First-principles data

We ran r2SCAN on a neutral missing sulfur atom (site 2 of 6) in trigonal ordered Cd₀.₈₇₅Hg₀.₁₂₅S₀.₇₅Te₀.₂₅ (space group No. 156) (48-atom cell, μi = μi(pure element)) and found that its E_form is 3.0 eV.
When tetragonal KCeCu₂F₈ (potassium cerium copper fluoride) (space group No. 97) is calculated with r²SCAN+U, the μ_0M_s is 0.067 T.
When a neutral missing lanthanum atom (site 4 of 5) in tetragonal MgLa₁₂Al₃ intermetallic (space group No. 123) (32-atom cell, μi = μi(pure element)) is calculated with PET-OMAD-S (machine-learned potential), the E_form is 1.1 eV.
We ran r²SCAN+rVV10 shifted to the HSE06 gap on Ba4BiTe2Cl (space group I4/mmm) and found that its calculated absorption onset relative to the band gap is 0.06 eV, its E_onset (direct absorption, α = 10/μm) is 2.20 eV, its direct-transition absorption coefficient α(589 nm) is 9.1 per μm and its maximum theoretical PV efficiency for a 0.5-micrometer-thick absorber (direct absorption only) is 28.8 %.
When monoclinic NdPaSe₄ (neodymium protactinium selenide) (space group No. 12) is calculated with r²SCAN+rVV10, the cell volume per atom is 31 Å³/atom.
We ran r2SCAN on tetragonal MgSnN₂ (magnesium tin nitride) (space group No. 122) (T = 600 K) and found that its phonon thermal conductivity along the a axis is 21 W/(m K), its lattice contribution to the b-axis thermal conductivity is 21 W/(m K) and its lattice part of the thermal conductivity along c is 26 W/(m K).
When triclinic CsCuS₄ (cesium copper sulfide) (space group No. 2) is calculated with r²SCAN+rVV10, the shortest S–S distance is 2.08 angstrom, the first-neighbor distance r(Cu–S) is 2.30 angstrom and the first-neighbor distance r(Cs–S) is 3.43 angstrom.
When Ba2AgAs (space group Fm-3m) is calculated with r²SCAN+rVV10, the valence-band separation Ev1 − Ev2 is 1.23 eV.
When tetragonal Sr₈Bi₅Cl (strontium bismuth chloride) (space group No. 82) is calculated with r²SCAN+rVV10, the ab-plane hole mass is 0.46 m0 and the mh* (∥ c) is 0.76 m0.
When tetragonal Ba₂Mn₃As₂O₂ (space group No. 139) is calculated with r2SCAN, the largest on-site spin moment (sphere-integrated) is 3.96 μB.
We ran r2SCAN on hexagonal Sc₂SbTe (space group No. 187) and found that its D_calc is 5.431 g/cm³, its ⟨dNN⟩ is 2.946 angstrom, its cell length a is 4.184 angstrom, its c lattice constant is 6.843 angstrom and its ⟨d⟩ from the Te site to its 6 NNs is 2.990 angstrom.
When CsSbS6 (space group P21/c) is calculated with r²SCAN+rVV10, the effective electron mass in the a direction is 0.18 m0, the electron effective mass perpendicular to the ab plane is 4.2 m0 and the effective mass of electrons along the crystallographic b axis is 13 m0.
We ran r2SCAN on Hf3Cu4 (space group I4/mmm) (remark: the magnetic order is undecided) and found that its total magnetic moment per atom is 0.0 μB per atom.
We ran HSE06 on tetragonal Na₂CdOTe (space group No. 123) and found that its calculated bandgap is 0.5 eV.
We ran r²SCAN+U on cubic Ba₂FeNbO₆ (barium iron niobium oxide) (space group No. 225) (T = 300 K) and found that its cubic anharmonic force as a percentage of the harmonic force at classical thermal displacements is 15, its percent of heat-carrying phonon scattering due to four-phonon processes is 9 and its coherence contribution to lattice thermal conductivity in percent is 9.
We ran PBEsol, with the gap widened to HSE06's on tetragonal Ag₂WSe₄ (silver tungsten selenide) (space group No. 121) and found that its high-frequency dielectric constant with the band gap corrected to the HSE06 value is 7.3 and its ε_static (Eg widened to the HSE06 value) is 7.8.
We ran HSE06 on CaNpZrO6 (space group P-31c) and found that its calculated minimum direct band gap is 3.92 eV.
When hexagonal Ti₆RhSn₂ intermetallic (space group No. 189) is calculated with r2SCAN, the formation energy from the elements is -0.4 eV atom⁻¹.
When amorphous Si89Ca11 oxide is calculated with r²SCAN with HSE06's shift (remark: a learned potential made the glass), the calculated Tauc band gap is 7.15 eV and the refractive index at a wavelength of 633 nm is 1.513.
When a (100)-oriented surface of tetragonal Ti₃B₂ (titanium boride) (space group No. 127) (top layer Ti, then B) is calculated with r2SCAN, the surface energy per unit area is 2.6 J/m2.
We ran r²SCAN+U+rVV10 on hexagonal RbMnCl3 (space group P63/mmc) and found that its Neel temperature is 86 K, its mean-field transition temperature TMF is 138 K, its paramagnetic Curie temperature θp is -159 K, its bandwidth of spin-wave excitations is 17 meV and its maximum spin-wave velocity is 5.7 km s⁻¹. As measured, it has a Néel temperature of 91 K and a Curie-Weiss temperature of -204 K (hexagonal, hexagonal BaTiO3 type, Curie-Weiss fit above 140 K, magnetic susceptibility).
We ran r²SCAN+rVV10 on the LuIr₂(111)/PdSb₂(111) interface and found that its work of separation (WoS) is 3.05 J/m2 and its shortest film–substrate distance is 2.51 angstrom.
We ran r²SCAN+rVV10 on tetragonal Ti₄ZnBi₂ intermetallic (space group No. 140) and found that its total magnetic moment per atom is 0.7 μB per atom.
We ran r2SCAN on tetragonal Ba₃Sc₂S₆ (barium scandium sulfide) (space group No. 139) and found that its bulk elastic modulus is 52 GPa.